| compound | symmetry | functional | attenuation length at a wavelength of 30.4 nm from time-dependent DFT [nm] | attenuation length at a wavelength of 58.4 nm from time-dependent DFT [nm] | 30.4 nm reflectivity calculated with time-dependent DFT [%] | 58.4 nm reflectivity calculated with time-dependent DFT [%] |
|---|---|---|---|---|---|---|
| PtOs2 | P-3m1 | r2SCAN meta-GGA | 13.9 | 3.5 | 2.17 | 35.7 |